{"compound": "CdClI", "space_group": "C2/m", "method": "optB88-vdW", "electron band mass [m_0]": 0.27}
{"compound": "Au3Bi4Sm3", "space_group": "I-43d", "system": "Mg-for-Sm substitution, optimal growth conditions for forming the defect", "method": "r²SCAN+rVV10 with HSE06 band edges", "charge-state 0 formation energy (E_F at the VB maximum) [eV]": 1.31, "charge-state -1 formation energy (E_F at the VB maximum) [eV]": 1.32}
{"compound": "NaErO2", "space_group": "C2/c", "system": "at 600 K", "method": "DFT (r2SCAN)", "cubic-to-harmonic force ratio in percent at classical thermal displacements": 22, "four-phonon scattering as a percentage of all scattering of heat-carrying phonons": 19, "off-diagonal contribution to lattice thermal conductivity in percent": 19}
{"compound": "HfMoO4", "space_group": "P2/c, No. 13", "method": "r²SCAN+U", "maximum local magnetic moment [Bohr magnetons]": 1.14, "saturation magnetic polarisation J_s [T]": 0.00, "ferromagnetic stabilization energy relative to the lowest competing magnetic order [meV per magnetic atom]": -1}